r²SCAN+D3(BJ) predicts that HfSi5C6 (R3) (ε_biax = +3% in the (0001) plane, all other strains zero) has an average ε∞ of 8.022, a n∞ (orientational average) of 2.832 and a birefringence (ne − no) of 0.061. r²SCAN+D3(BJ)-ATM gives BeAg2GeS4 (I-4) an average ε∞ of 6.451 and a n∞ (orientational average) of 2.540. PBEsol predicts that MgGa2SnN4 (I-42m) (remark: doubtful) has an average ε∞ of 6.354 and a n∞ (orientational average) of 2.521. r2SCAN predicts that Bi2InSe4Cl (C2/m) (remark: doubtful: it relaxed to a cell whose proportions differ from the given one's by over 8%) has an average ε∞ of 9.400 and a n∞ (orientational average) of 3.066. r²SCAN+D4 predicts that BaAlGaO4 (Cc) has an average ε∞ of 3.027 and a n∞ (orientational average) of 1.740. AK13 gives CsCuCdSe2 (Cmme) an average ε∞ of 4.330 and a n∞ (orientational average) of 2.081. LDA gives rhombohedral perovskite LaGaO3 an average ε∞ of 5.053, a n∞ (orientational average) of 2.248 and a birefringence (ne − no) of -0.057. AM05 gives PdPbF6 (R-3) an average ε∞ of 3.808 and a n∞ (orientational average) of 1.951. SOGGA gives Na2LaBiS4 (P2/m) an average ε∞ of 6.699 and a n∞ (orientational average) of 2.588. PBEsol predicts that Hf3GeO8 (I-42m) has an average ε∞ of 4.948, a n∞ (orientational average) of 2.224 and a birefringence (ne − no) of -0.084. r²SCAN+D3(BJ)-ATM predicts that BaMgS2O8 (R-3) (+1.2% biaxial strain in the (10-10) plane) has an average ε∞ of 2.614 and a n∞ (orientational average) of 1.617. r²SCAN+D3(BJ) gives Mg2AlIn3O8 (R-3m) (on the lattice of Mg2AlGa3O8) an average ε∞ of 3.374, a n∞ (orientational average) of 1.837 and a birefringence (ne − no) of 0.001.